Compound & Space group & Method & Remark & Result \\
\hline
MgVN₂ & P6₃/mmc, no. 194 & r²SCAN & - & volume of the conventional unit cell 72.80 Å³; number of formula units Z 2; volume per atom 9.100 Å³ \\
SrAl₄ & I4/mmm, no. 139 & GGA-PBEsol & - & unit cell volume (10 atoms) 218.6 Å³; volume per atom 21.86 Å³ \\
V₄C₃ & R3̄m, no. 166 & r²SCAN & - & volume of the conventional unit cell (hexagonal axes) 204.1 Å³; number of atoms in the cell 21 \\
Hf₂TaV₃N₆ & R32, no. 155 & r²SCAN & - & unit-cell volume (hexagonal axes) 357.2 Å³; number of formula units Z 3 \\
witherite (BaCO₃) & Pnma, no. 62 & PBE0 & - & unit cell volume 308.2 Å³; number of atoms in the cell 20 \\
Cs₂CdNiF₆ & Fm3̄m, no. 225 & MACE-MPA-0 (machine-learned potential) & not the ground state & unit cell volume (40 atoms) 684.2 Å³; volume per atom 17.10 Å³ \\
Nb₄I₁₃Br₃ & P1, no. 1 & r2SCAN+rVV10 & - & unit cell volume (20 atoms) 702.6 Å³ \\
SrTi2SnO6 & Fm-3m & SevenNet-0 (machine-learned potential) & - & unit-cell volume (Z = 4) 491.7 Å³; volume per atom 12.29 Å³ \\
Mn₂Mo₂O₇F₂ & P2/m, no. 10 & r2SCAN+U & - & unit cell volume 181.3 Å³; number of atoms in the cell 13 \\
YIn2N3 & P-3m1 & PET-OMAD-S+D3(BJ) (machine-learned potential) & - & unit cell volume (Z = 1) 76.84 Å³ \\
MgIn3Sc4Ni2 & Amm2 & r²SCAN & - & cell volume (20 atoms) 399.1 Å³; volume per atom 19.96 Å³ \\
MoMn3B4 & Imm2 & r²SCAN & - & volume of the conventional unit cell (16 atoms) 143.8 Å³; volume per atom 8.990 Å³ \\
TlNbCl₆ & C2/c, no. 15 & r2SCAN+rVV10 & - & unit cell volume 822.1 Å³; number of atoms in the cell 32; volume per atom 25.69 Å³ \\
YbHf₃O₇ & Cmcm, no. 63 & r2SCANh & - & unit-cell volume 543.8 Å³; number of atoms in the cell 44 \\
Sr₃PtGa₃Ge₂ & P6̄2m, no. 189 & GGA-PBEsol & - & unit cell volume (Z = 1) 199.0 Å³ \\
LiNi₄Be₃ & Im3̄m, no. 229 & r²SCAN & - & volume of the conventional unit cell 142.9 Å³; number of formula units Z 2; volume per atom 8.930 Å³ \\